Simulation summary

| Crystal | Space group | Method | Result |
|---|---|---|---|
| full-Heusler ScCo2Si | - | r²SCAN | conventional cell volume (16 atoms) 200.2 Å³; volume per atom 12.51 Å³ |
| cubic strontium titanate | - | rigid-ion Morse (force field) | conventional cell volume 60.36 Å³; number of formula units Z 1 |
| Cs2Na2ZrSe4 | No. 21 | optB88-vdW | conventional cell volume 652.3 Å³; number of formula units Z 2 |
| ScRh3Sn2 | No. 164 | r²SCAN | conventional cell volume (Z = 1) 100.3 Å³; volume per atom 16.71 Å³ |